Simulation summary

Calculations on a Ga interstitial in α-gallium(III) fluoride (at the chemical potential limit most favorable to the defect) with r²SCAN with HSE06 band edges (remark: further charges may be stable) yield a defect formation energy of the +2 charge state for EF at the valence band edge of -7.79 eV and a defect formation energy of the +1 charge state for EF at the valence band edge of -3.05 eV. With r²SCAN with HSE06 band edges, we obtain for a vacant Pd site in Na2PdP2O7 (space group C2/c) (at the chemical potential limit most favorable to the defect) (remark: further charges may be stable) a defect formation energy of the -1 charge state for EF at the valence band edge of 3.98 eV and a defect formation energy of the -2 charge state for EF at the valence band edge of 6.21 eV. Calculations on a P interstitial in β-gallium sesquioxide (space group C2/m) (at the chemical potential limit most favorable to the defect) with r²SCAN with HSE06 band edges yield a defect formation energy of the -1 charge state for EF at the valence band edge of 8.57 eV. Calculations on Li substituting for Mg in YMgInS4 (space group Imma) (at the chemical potential limit most favorable to the defect) with r²SCAN with HSE06 band edges yield a defect formation energy of the +3 charge state for EF at the valence band edge of -0.03 eV, a defect formation energy of the +1 charge state for EF at the valence band edge of 1.47 eV, a defect formation energy of the 0 charge state for EF at the valence band edge of 1.36 eV and a defect formation energy of the -1 charge state for EF at the valence band edge of 1.97 eV. With r²SCAN with HSE06 band edges, we obtain for a Sn interstitial in Sn2O(CN2) (tin(II) oxide carbodiimide) (space group Pccn) (in equilibrium with the host's decomposition products) (remark: further charges may be stable) a defect formation energy of the -2 charge state for EF at the valence band edge of 5.42 eV. Calculations on Ni on Sn's site in stannite Cu2CdSnS4 (space group I-42m) (in the growth that favours it most) with r²SCAN with HSE06 band edges yield a defect formation energy of the +2 charge state for EF at the valence band edge of 0.57 eV, a defect formation energy of the 0 charge state for EF at the valence band edge of 1.26 eV, a defect formation energy of the -1 charge state for EF at the valence band edge of 1.65 eV and a defect formation energy of the -2 charge state for EF at the valence band edge of 2.96 eV. Calculations on Li substituting for Mg in Sr2MgSb2 (space group Cmc2_1) (at the chemical potential limit most favorable to the defect) with r²SCAN+rVV10 with HSE06 band edges yield a defect formation energy of the 0 charge state for EF at the valence band edge of 0.86 eV and a defect formation energy of the -1 charge state for EF at the valence band edge of 0.91 eV. With r²SCAN with HSE06 band edges, we obtain for Al substituting for Mg in BaCa2MgSi2O8 (space group P-3) (at the chemical potential limit most favorable to the defect) a defect formation energy of the +1 charge state for EF at the valence band edge of -3.49 eV. With r²SCAN with HSE06 band edges, we obtain for In substituting for Cd in CdZn3S4 (space group P-43m) (at the chemical potential limit most favorable to the defect) (remark: further charges may be stable) a defect formation energy of the +1 charge state for EF at the valence band edge of -1.75 eV and a defect formation energy of the -1 charge state for EF at the valence band edge of 4.60 eV. Calculations on C substituting for As in Ge2SiAs3 (space group C2/m) (Wyckoff 4i, x = 0.04, y = 0, z = 0.33, growth conditions giving the defect its lowest formation energy) with r²SCAN+rVV10 with HSE06 band edges yield a defect formation energy of the 0 charge state for EF at the valence band edge of 2.90 eV and a defect formation energy of the -1 charge state for EF at the valence band edge of 2.94 eV. With r²SCAN with HSE06 band edges, we obtain for a H interstitial in K2Ag4S3 (space group C2/m) (at the chemical potential limit most favorable to the defect) (remark: further charges may be stable) a defect formation energy of the +1 charge state for EF at the valence band edge of 0.66 eV and a defect formation energy of the -1 charge state for EF at the valence band edge of 2.21 eV. Calculations on Sb substituting for Te in sulvanite-type copper vanadium telluride (at the chemical potential limit most favorable to the defect) with r²SCAN+rVV10 with HSE06 band edges yield a defect formation energy of the 0 charge state for EF at the valence band edge of 1.35 eV and a defect formation energy of the -1 charge state for EF at the valence band edge of 1.52 eV. With r²SCAN with HSE06 band edges, we obtain for Li substituting for Cd in Cu2CdSiSeS3 (space group Cm) (at the chemical potential limit most favorable to the defect) a defect formation energy of the 0 charge state for EF at the valence band edge of 0.82 eV and a defect formation energy of the -1 charge state for EF at the valence band edge of 0.94 eV. Calculations on Si substituting for B in BaB2Se4 (space group Cccm) (at the chemical potential limit most favorable to the defect) with r²SCAN+rVV10 with HSE06 band edges (remark: further charges may be stable) yield a defect formation energy of the +1 charge state for EF at the valence band edge of 0.04 eV and a defect formation energy of the -1 charge state for EF at the valence band edge of 4.46 eV. Calculations on a vacant O site in BaZn2(AsO4)2 (space group P2_1/c) (Wyck. 4e, frac. coords 0.44 0.64 0.62, defect's lowest-energy growth limit) with r²SCAN with HSE06 band edges (remark: further charges may be stable) yield a defect formation energy of the +2 charge state for EF at the valence band edge of -2.92 eV, a defect formation energy of the +1 charge state for EF at the valence band edge of -0.85 eV and a defect formation energy of the 0 charge state for EF at the valence band edge of 1.08 eV. Calculations on Ce substituting for Lu in monoclinic fergusonite lutetium orthoniobate (at the chemical potential limit most favorable to the defect) with r²SCAN with HSE06 band edges (remark: further charges may be stable) yield a defect formation energy of the 0 charge state for EF at the valence band edge of 0.39 eV. With r²SCAN with HSE06 band edges, we obtain for S substituting for N in Sr2TaN3 (space group Cmc2_1) (Wyckoff position 8b at (0.14, 0.2, 0.53), most favourable chemical potential limit for the defect) (remark: further charges may be stable) a defect formation energy of the -1 charge state for EF at the valence band edge of 5.82 eV. With r²SCAN with HSE06 band edges, we obtain for Sn substituting for In in CuAu-ordered InGaP2 (space group P-4m2) (at the chemical potential limit most favorable to the defect) a defect formation energy of the +1 charge state for EF at the valence band edge of -0.80 eV, a defect formation energy of the 0 charge state for EF at the valence band edge of 0.94 eV and a defect formation energy of the -1 charge state for EF at the valence band edge of 3.20 eV. With r²SCAN with HSE06 band edges, we obtain for vanadium substituting for Sc in ScGa7N8 (space group Cm) (at the chemical potential limit most favorable to the defect) (remark: further charges may be stable) a defect formation energy of the +2 charge state for EF at the valence band edge of -3.79 eV, a defect formation energy of the +1 charge state for EF at the valence band edge of -2.09 eV and a defect formation energy of the 0 charge state for EF at the valence band edge of 0.25 eV. With r²SCAN+rVV10 with HSE06 band edges, we obtain for a vacant Br site in NaLi2CuBr4 (space group I-42m) (in equilibrium with the host's decomposition products) (remark: further charges may be stable) a defect formation energy of the +1 charge state for EF at the valence band edge of 0.53 eV, a defect formation energy of the 0 charge state for EF at the valence band edge of 3.28 eV and a defect formation energy of the -1 charge state for EF at the valence band edge of 5.84 eV. With r²SCAN+rVV10 with HSE06 band edges, we obtain for a vacant As site in RbGe3As3 (space group Pnma) (growth environment most conducive to this defect, lattice site 4c (0.12, 0.25, 0.42)) (remark: further charges may be stable) a defect formation energy of the +1 charge state for EF at the valence band edge of 1.20 eV, a defect formation energy of the 0 charge state for EF at the valence band edge of 1.69 eV and a defect formation energy of the -1 charge state for EF at the valence band edge of 3.00 eV. Calculations on a vacant Ga site in chalcopyrite-ordered Ga2SbAs (at the chemical potential limit most favorable to the defect) with r²SCAN+rVV10 with HSE06 band edges yield a defect formation energy of the -2 charge state for EF at the valence band edge of 3.11 eV and a defect formation energy of the -3 charge state for EF at the valence band edge of 3.72 eV. With r²SCAN with HSE06 band edges, we obtain for interstitial H in Y3Ga5O12 (space group Ia-3d) (in the growth that favours it most) a defect formation energy of the +1 charge state for EF at the valence band edge of -2.06 eV and a defect formation energy of the -1 charge state for EF at the valence band edge of 6.70 eV. Calculations on a H interstitial in AgMnO4 (silver(I) permanganate) (space group P2_1/c) (in equilibrium with the host's decomposition products) with r²SCAN with HSE06 band edges (remark: further charges may be stable) yield a defect formation energy of the +1 charge state for EF at the valence band edge of -0.06 eV. With r²SCAN with HSE06 band edges, we obtain for N substituting for O in NaPrO2 (space group I4_1/amd) (at the chemical potential limit most favorable to the defect) (remark: further charges may be stable) a defect formation energy of the 0 charge state for EF at the valence band edge of 1.67 eV and a defect formation energy of the -1 charge state for EF at the valence band edge of 3.91 eV. With r²SCAN+rVV10 with HSE06 band edges, we obtain for F on O's site in SnHPO4 (space group P21/c) (site 4e at 0.49 0.08 0.77, in equilibrium with the phases into which the crystal would decompose) a defect formation energy of the +1 charge state for EF at the valence band edge of -1.29 eV and a defect formation energy of the -1 charge state for EF at the valence band edge of 3.15 eV. With r²SCAN with HSE06 band edges, we obtain for Mg substituting for Ga in Bi25GaO39 (space group P1) (at the chemical potential limit most favorable to the defect) (remark: further charges may be stable) a defect formation energy of the +1 charge state for EF at the valence band edge of 1.27 eV and a defect formation energy of the -1 charge state for EF at the valence band edge of 2.48 eV. Calculations on Fe on Ge's site in SnGeS3 (space group P21/c) (in the growth that favours it most) with r²SCAN+rVV10 with HSE06 band edges (remark: further charges may be stable) yield a defect formation energy of the -1 charge state for EF at the valence band edge of 1.36 eV and a defect formation energy of the -2 charge state for EF at the valence band edge of 2.49 eV. Calculations on C substituting for As in CuAu-ordered GaAlAs2 (space group P-4m2) (at the chemical potential limit most favorable to the defect) with r²SCAN with HSE06 band edges yield a defect formation energy of the 0 charge state for EF at the valence band edge of 2.14 eV and a defect formation energy of the -1 charge state for EF at the valence band edge of 2.17 eV. Calculations on N substituting for As in orthorhombic silicon diarsenide (4g site at (0.17, 0.29, 0), under growth conditions most favorable to the defect) with r²SCAN+rVV10 with HSE06 band edges yield a defect formation energy of the 0 charge state for EF at the valence band edge of 1.53 eV. Calculations on a H interstitial in Zn2TeSe (space group R3m) (at the chemical potential limit most favorable to the defect) with r²SCAN+rVV10 with HSE06 band edges yield a defect formation energy of the +1 charge state for EF at the valence band edge of 1.43 eV, a defect formation energy of the 0 charge state for EF at the valence band edge of 2.73 eV and a defect formation energy of the -1 charge state for EF at the valence band edge of 3.08 eV. With r²SCAN with HSE06 band edges, we obtain for Sc vacancy in Cu2ScInO4 (space group P-3m1) (in the growth that favours it most) (remark: further charges may be stable) a defect formation energy of the -2 charge state for EF at the valence band edge of 6.07 eV and a defect formation energy of the -3 charge state for EF at the valence band edge of 7.27 eV.